Calculated properties

With r2SCAN, we obtain for LaNi2In in Pmma a root mean square Fermi speed of 0.44 ×10⁶ m/s, a coupling weighted logarithmic mean phonon energy of 10 meV, a coupling weighted root mean square phonon energy of 13 meV, a lambda times mean square phonon energy of 63 meV², a phonon energy below which half of lambda lies of 11 meV and a highest phonon energy of 29 meV. With r2SCAN, we obtain for LaNiGe2 in Cmcm a root mean square Fermi speed of 0.55 ×10⁶ m/s, a coupling weighted logarithmic mean phonon energy of 15 meV, a coupling weighted root mean square phonon energy of 17 meV, a lambda times mean square phonon energy of 110 meV², a phonon energy below which half of lambda lies of 15 meV and a highest phonon energy of 31 meV.